{"compound": "Sb4Se3S3", "space_group": "P21/m", "system": "electrons", "method": "r2SCAN + SOC", "remark": "The undoped crystal's own electrons and holes change the coefficient by 10 μV/K or more up to 10¹⁸ per cm³ at 900 K, and the second set's often at heavier doping and lower temperature too. Those values hang on the gap, and on giving electrons and holes the same relaxation time. r2SCAN usually makes a gap too narrow. HSE06 gives these bands a gap of 1.47 eV", "Seebeck coefficient (1e+18 cm⁻³ doping, 600 K) [μV K⁻¹]": -560, "Seebeck coefficient (1e+19 cm⁻³ doping, 600 K) [μV K⁻¹]": -362, "Seebeck coefficient (1e+20 cm⁻³ doping, 600 K) [μV K⁻¹]": -170, "Seebeck coefficient (1e+21 cm⁻³ doping, 600 K) [μV K⁻¹]": -49}
{"compound": "Sr2ZnAsP", "space_group": "Cmc2_1", "system": "free carriers (electrons)", "method": "HSE06 + SOC", "Seebeck coefficient (1e+18 cm⁻³ doping, 600 K) [μV K⁻¹]": -471, "Seebeck coefficient (1e+19 cm⁻³ doping, 600 K) [μV K⁻¹]": -285, "Seebeck coefficient (1e+20 cm⁻³ doping, 600 K) [μV K⁻¹]": -136, "Seebeck coefficient (1e+21 cm⁻³ doping, 600 K) [μV K⁻¹]": -61}
{"compound": "Sr3GeS4", "space_group": "Pmn21", "system": "holes", "method": "r2SCAN + SOC", "Seebeck coefficient (1e+18 cm⁻³ doping, 600 K) [μV K⁻¹]": 603, "Seebeck coefficient (1e+19 cm⁻³ doping, 600 K) [μV K⁻¹]": 405, "Seebeck coefficient (1e+20 cm⁻³ doping, 600 K) [μV K⁻¹]": 213, "Seebeck coefficient (1e+21 cm⁻³ doping, 600 K) [μV K⁻¹]": 67}
{"compound": "Zr2ON2", "space_group": "P1", "system": "holes", "method": "r2SCAN + SOC", "Seebeck coefficient (1e+18 cm⁻³ doping, 600 K) [μV K⁻¹]": 683, "Seebeck coefficient (1e+19 cm⁻³ doping, 600 K) [μV K⁻¹]": 485, "Seebeck coefficient (1e+20 cm⁻³ doping, 600 K) [μV K⁻¹]": 288, "Seebeck coefficient (1e+21 cm⁻³ doping, 600 K) [μV K⁻¹]": 101}
{"compound": "Au3NbTe2Se2", "space_group": "Cmm2", "system": "free carriers (electrons)", "method": "r2SCAN + SOC", "remark": "The undoped crystal's own electrons and holes change the coefficient by 10 μV/K or more up to 10¹⁸ per cm³ at 900 K, and the second set's often at heavier doping and lower temperature too. Those values hang on the gap, and on giving electrons and holes the same relaxation time. r2SCAN usually makes a gap too narrow. HSE06 gives these bands a gap of 1.46 eV", "Seebeck coefficient (1e+18 cm⁻³ doping, 600 K) [μV K⁻¹]": -643, "Seebeck coefficient (1e+19 cm⁻³ doping, 600 K) [μV K⁻¹]": -448, "Seebeck coefficient (1e+20 cm⁻³ doping, 600 K) [μV K⁻¹]": -273, "Seebeck coefficient (1e+21 cm⁻³ doping, 600 K) [μV K⁻¹]": -135}
{"compound": "YBi(AsO4)2", "space_group": "I-4m2", "system": "free carriers (electrons)", "method": "HSE06 + SOC", "Seebeck coefficient (1e+18 cm⁻³ doping, 600 K) [μV K⁻¹]": -621, "Seebeck coefficient (1e+19 cm⁻³ doping, 600 K) [μV K⁻¹]": -423, "Seebeck coefficient (1e+20 cm⁻³ doping, 600 K) [μV K⁻¹]": -231, "Seebeck coefficient (1e+21 cm⁻³ doping, 600 K) [μV K⁻¹]": -78}
{"compound": "SrLaGa3O7", "space_group": "Cmm2", "system": "free carriers (electrons)", "method": "HSE06 + SOC", "Seebeck coefficient (1e+18 cm⁻³ doping, 600 K) [μV K⁻¹]": -465, "Seebeck coefficient (1e+19 cm⁻³ doping, 600 K) [μV K⁻¹]": -270, "Seebeck coefficient (1e+20 cm⁻³ doping, 600 K) [μV K⁻¹]": -105}
{"compound": "MgSc2HfS6", "space_group": "R3", "system": "free carriers (electrons)", "method": "r2SCAN + SOC", "Seebeck coefficient (1e+18 cm⁻³ doping, 600 K) [μV K⁻¹]": -776, "Seebeck coefficient (1e+19 cm⁻³ doping, 600 K) [μV K⁻¹]": -578, "Seebeck coefficient (1e+20 cm⁻³ doping, 600 K) [μV K⁻¹]": -381, "Seebeck coefficient (1e+21 cm⁻³ doping, 600 K) [μV K⁻¹]": -192}
{"compound": "Mg2Al2Se5", "space_group": "P-3m1", "system": "holes", "method": "HSE06 + SOC", "Seebeck coefficient (1e+18 cm⁻³ doping, 600 K) [μV K⁻¹]": 568, "Seebeck coefficient (1e+19 cm⁻³ doping, 600 K) [μV K⁻¹]": 372, "Seebeck coefficient (1e+20 cm⁻³ doping, 600 K) [μV K⁻¹]": 197, "Seebeck coefficient (1e+21 cm⁻³ doping, 600 K) [μV K⁻¹]": 102}
{"compound": "2H-MoSe2", "system": "free carriers (electrons)", "method": "r2SCAN + SOC", "remark": "The undoped crystal's own electrons and holes change the coefficient by 10 μV/K or more up to 10¹⁸ per cm³ at 900 K, and the second set's often at heavier doping and lower temperature too. Those values hang on the gap, and on giving electrons and holes the same relaxation time. r2SCAN usually makes a gap too narrow. HSE06 gives these bands a gap of 1.37 eV", "Seebeck coefficient (1e+18 cm⁻³ doping, 600 K) [μV K⁻¹]": -696, "Seebeck coefficient (1e+19 cm⁻³ doping, 600 K) [μV K⁻¹]": -499, "Seebeck coefficient (1e+20 cm⁻³ doping, 600 K) [μV K⁻¹]": -305, "Seebeck coefficient (1e+21 cm⁻³ doping, 600 K) [μV K⁻¹]": -137}
{"compound": "Ba3Sr2Si2N6", "space_group": "C2/c", "system": "holes", "method": "HSE06 + SOC", "Seebeck coefficient (1e+18 cm⁻³ doping, 600 K) [μV K⁻¹]": 700, "Seebeck coefficient (1e+19 cm⁻³ doping, 600 K) [μV K⁻¹]": 502, "Seebeck coefficient (1e+20 cm⁻³ doping, 600 K) [μV K⁻¹]": 306, "Seebeck coefficient (1e+21 cm⁻³ doping, 600 K) [μV K⁻¹]": 126}
{"compound": "DyMgIn", "space_group": "P-62m", "system": "holes", "method": "DFT-HSE06", "Seebeck coefficient (1e+18 cm⁻³ doping, 600 K) [μV K⁻¹]": -21, "Seebeck coefficient (1e+19 cm⁻³ doping, 600 K) [μV K⁻¹]": -21, "Seebeck coefficient (1e+20 cm⁻³ doping, 600 K) [μV K⁻¹]": -21, "Seebeck coefficient (1e+21 cm⁻³ doping, 600 K) [μV K⁻¹]": 25}
{"compound": "Na2CrO4", "space_group": "Cmcm", "system": "holes", "method": "HSE06 + SOC", "Seebeck coefficient (1e+18 cm⁻³ doping, 600 K) [μV K⁻¹]": 781, "Seebeck coefficient (1e+19 cm⁻³ doping, 600 K) [μV K⁻¹]": 583, "Seebeck coefficient (1e+20 cm⁻³ doping, 600 K) [μV K⁻¹]": 386, "Seebeck coefficient (1e+21 cm⁻³ doping, 600 K) [μV K⁻¹]": 202}
{"compound": "Ag2CdSiTe2Se2", "space_group": "C2", "system": "holes", "method": "HSE06 + SOC", "Seebeck coefficient (1e+18 cm⁻³ doping, 600 K) [μV K⁻¹]": 625, "Seebeck coefficient (1e+19 cm⁻³ doping, 600 K) [μV K⁻¹]": 430, "Seebeck coefficient (1e+20 cm⁻³ doping, 600 K) [μV K⁻¹]": 256, "Seebeck coefficient (1e+21 cm⁻³ doping, 600 K) [μV K⁻¹]": 112}
{"compound": "Ga2S3", "space_group": "I4_1md", "system": "holes", "method": "HSE06 + SOC", "Seebeck coefficient (1e+18 cm⁻³ doping, 600 K) [μV K⁻¹]": 688, "Seebeck coefficient (1e+19 cm⁻³ doping, 600 K) [μV K⁻¹]": 490, "Seebeck coefficient (1e+20 cm⁻³ doping, 600 K) [μV K⁻¹]": 296, "Seebeck coefficient (1e+21 cm⁻³ doping, 600 K) [μV K⁻¹]": 123}
{"compound": "HfSe2", "space_group": "R-3m", "system": "holes", "method": "r2SCAN + SOC", "remark": "The undoped crystal's own electrons and holes change the coefficient by 10 μV/K or more up to 10¹⁸ per cm³ at 600 K and up to 10¹⁹ at 900 K, and the second set's often at heavier doping and lower temperature too. Those values hang on the gap, and on giving electrons and holes the same relaxation time. r2SCAN usually makes a gap too narrow. HSE06 gives these bands a gap of 0.83 eV", "Seebeck coefficient (1e+18 cm⁻³ doping, 600 K) [μV K⁻¹]": 395, "Seebeck coefficient (1e+19 cm⁻³ doping, 600 K) [μV K⁻¹]": 331, "Seebeck coefficient (1e+20 cm⁻³ doping, 600 K) [μV K⁻¹]": 166, "Seebeck coefficient (1e+21 cm⁻³ doping, 600 K) [μV K⁻¹]": 60}